Computed values

Boltzmann equation in r2SCAN+U gives NiAs2O6 (space group No. 162) a share of the lattice thermal conductivity that is tunnelling between modes at 300 K by the Boltzmann equation in r2SCAN+U of 1.06 % and a mean width of the phonons, as a share of their frequency, at 300 K by the Boltzmann equation in r2SCAN+U of 0.83 %.

Boltzmann equation in r2SCAN+U gives NbLa2LiO6 (space group No. 14) a share of the lattice thermal conductivity that is tunnelling between modes at 300 K by the Boltzmann equation in r2SCAN+U of 24.71 %, a ratio of the best direction's lattice thermal conductivity to the worst's at 300 K by the Boltzmann equation in r2SCAN+U of 1.39, a lattice thermal conductivity in its worst direction at 300 K by the Boltzmann equation in r2SCAN+U of 1.63 W/(m K), a mean width of the phonons, as a share of their frequency, at 300 K by the Boltzmann equation in r2SCAN+U of 5.36 %, a mean lattice thermal conductivity at 300 K by the Boltzmann equation in r2SCAN+U of 2.02 W/(m K) and a mean lattice thermal conductivity in r2SCAN+U at 300 K in grains of 20 nm of 1.33 W/(m K).